DFT results

vdW-DF3-opt2 gives cubic CrAl12 [Im-3] a volume of the conventional unit cell of 424.6 Å³ and a number of formula units Z of 2.
r2SCAN+rVV10 predicts that Y4In3Te8 [C2/m] has a unit-cell volume (30 atoms) of 984.0 Å³ and a volume per atom of 32.80 Å³.
r2SCAN predicts that orthorhombic Ti4Ni2Pt3 [Cmmm] has a volume of the unit cell of 259.4 Å³ and a number of formula units Z of 2.
r2SCAN gives rhombohedral FeNiTi2O6 [R3] a unit-cell volume (hexagonal axes) of 305.5 Å³ and a number of atoms in the cell of 30.
PET-OMat-S (machine-learned potential) predicts that Ta2Si [Pnma] has a unit cell volume of 197.6 Å³ and a number of formula units Z of 4.
r2SCAN predicts that monoclinic Gd3Si2O6Cl5 [C2/m] has a volume of the conventional unit cell (64 atoms) of 1279 Å³.
rVV10 predicts that trigonal HfPbS3Te [P3m1] has a cell volume (6 atoms) of 160.8 Å³.
BEEF-vdW predicts that YAG (Y3Al5O12) [Ia-3d] has a volume of the conventional unit cell of 1787 Å³, a number of formula units Z of 8 and a volume per atom of 11.17 Å³.
r2SCAN gives rhombohedral In3SbO6 [R-3] a cell volume (hexagonal axes) of 831.0 Å³, a number of formula units Z of 6 and a volume per atom of 13.85 Å³.
SevenNet-l3i5 (machine-learned potential) predicts that tetragonal HfTiO4 [I4_1md] has a unit-cell volume (24 atoms) of 280.8 Å³.
MACE-MPA-0 (machine-learned potential) predicts that monoclinic HfZrCo2B6 [C2/m] has a unit cell volume of 369.1 Å³, a number of formula units Z of 4 and a volume per atom of 9.228 Å³.
r2SCAN predicts that LaNiCu [C2/m] has a cell volume (Z = 4) of 228.2 Å³ and a volume per atom of 19.02 Å³.
r2SCAN predicts that Co2Ni4Ge3 [Pnma] has a unit cell volume (Z = 4) of 416.5 Å³.
PBE predicts that skutterudite RhSb3 has a unit-cell volume (Z = 8) of 822.0 Å³.
PBEsol predicts that orthorhombic Zr3TiSe4 [Fdd2] has a cell volume V (64 atoms) of 1193 Å³.
r2SCAN+D3(BJ)-ATM gives tetragonal NaAg3Cl3Br [P4/mmm] a cell volume V (8 atoms) of 175.1 Å³ and a volume per atom of 21.88 Å³.
PBEsol gives NaS [C2/m] a cell volume V (8 atoms) of 167.5 Å³.
MACE-MPA-0 (machine-learned potential) gives Ta3TiC2 [P-3m1] a unit cell volume of 163.8 Å³, a number of atoms in the cell of 12 and a volume per atom of 13.65 Å³.
SevenNet-0 (machine-learned potential) predicts that trigonal AgIn3 [P-3m1] (remark: doubtful: it relaxed to a cell whose proportions differ from the given one's by over 8%) has a cell volume (4 atoms) of 99.16 Å³.
r2SCAN gives La5C2Cl9 [P-1] a conventional cell volume of 799.0 Å³, a number of atoms in the cell of 32 and a volume per atom of 24.97 Å³.
r2SCAN+U gives tetragonal LiTlNiF6 [P4_2nm] a unit cell volume of 221.8 Å³ and a number of formula units Z of 2.
r2SCAN predicts that trigonal YAg2InO4 [P-3m1] has a unit cell volume (Z = 1) of 125.2 Å³ and a volume per atom of 15.65 Å³.
PBEsol gives hexagonal Tc6NiSn [P-6m2] a unit cell volume (Z = 1) of 113.6 Å³.
vdW-DF2 predicts that Cu2ZnGeTe4 [I-4] has a conventional cell volume of 497.7 Å³ and a number of formula units Z of 2.
PBE+U predicts that MgCo3Ti4O12 [Im-3] has a unit cell volume of 416.0 Å³ and a number of formula units Z of 2.
LAK gives Hf2Pd [I4/mmm] a unit cell volume (6 atoms) of 120.9 Å³.
r2SCAN+rVV10 predicts that triclinic Ag2TaNbTe5 [P-1] has a unit cell volume of 1893 Å³, a number of atoms in the cell of 72 and a volume per atom of 26.29 Å³.
r2SCAN predicts that tetragonal In3O [I4/mmm] has a volume of the conventional unit cell of 1445 Å³ and a number of formula units Z of 16.
EAM (force field) predicts that Pt3Cu5 [P4mm] has a conventional cell volume (8 atoms) of 100.2 Å³ and a volume per atom of 12.53 Å³.
SCAN predicts that hcp Sc has a unit cell volume (2 atoms) of 49.89 Å³ and a volume per atom of 24.95 Å³.
PET-OMat-S (machine-learned potential) gives monoclinic Hg2STe [Cm] a unit cell volume (16 atoms) of 508.1 Å³.
PBEsol predicts that tetragonal ZrWO5 [I4mm] has a unit cell volume (14 atoms) of 273.2 Å³ and a volume per atom of 19.51 Å³.